Computed values

Q: What does r²SCAN + SOC give for Pt₄Rh (space group R-3m)?
A: The magnetocrystalline anisotropy constant is 5.59 MJ/m³ and the magnetocrystalline energy is 2.6 meV per magnetic atom.

Task: estimate the r²SCAN + SOC result for Al₃CrRh₄ (space group Pmmm).
Answer: magnetocrystalline anisotropy constant 0.086 MJ/m³ and magnetocrystalline energy 0.058 meV per magnetic atom

Task: estimate the r²SCAN + SOC result for HfMn₂Se₆ (space group C2/m).
Answer: magnetocrystalline anisotropy constant 0.098 MJ/m³ and magnetocrystalline energy 0.062 meV per magnetic atom

Q: What does r²SCAN + SOC give for Co₉ScZr₂ (space group R-3m)?
A: The magnetocrystalline anisotropy constant is 1.61 MJ/m³, the magnetocrystalline energy is 0.18 meV per magnetic atom, the magnetocrystalline anisotropy field μ₀H_A is 4.8 T, the hardness parameter κ is 1.70, the theoretical limit of the magnetic energy product (BH)_max is 138 kJ/m³ and the spin-only saturation magnetization μ₀M_s is 0.83 T.